DFT-PBEsol predicts that La substituting for Sr in Sr2Pt4GaAl3 (C222) (1 in 6) has a cell parameter a of 6.187 angstrom, a lattice constant b of 6.234 angstrom, a lattice parameter c of 10.04 angstrom, a mean dopant–neighbour distance over the 18 closest atoms of 3.380 angstrom and a volume change per atom of -0.292 %.